{"formula": "magnesium mercury selenide (MgHg3Se4)", "sg": "Pmm2", "xc": "GW (G₀W₀@HSE06)", "calculated electronic band gap [eV]": 0.54}